DFT results

When MnAu(SO4)2 (No. 2) is calculated with r2SCAN+U, the cell volume per atom is 13.4 Å^3/atom.

We ran r2SCAN meta-GGA on K3NbWO7 (No. 36) and found that its cell volume per atom is 14.2 Å^3/atom.

When LuHCl (P4/nmm) is calculated with r2SCAN+rVV10, the cell volume per atom is 15.7 Å^3/atom.

We ran SCAN on CSi3 (P3m1) and found that its cell volume per atom is 14.7 Å^3/atom.